gallium indium aluminum nitride GaIn₂AlN₄ [P4/mmm, #123] | PBEsol | unit-cell volume 87.68 Å³ | number of atoms in the cell 8
PtPdGeSi [Pmn2₁, #31] | MACE-MPA-0 (machine-learned potential) | unit cell volume 126.0 Å³ | number of atoms in the cell 8 | volume per atom 15.75 Å³
cobalt lead sulfide CoPb₃S₄ [Cmmm, #65] | SevenNet-0 (machine-learned potential) (remark: not the ground state) | unit cell volume (16 atoms) 376.0 Å³
sodium lithium zinc selenide NaLiZnSe₂ [P3m1, #156] | LDA | volume of the unit cell (Z = 1) 99.24 Å³ | volume per atom 19.85 Å³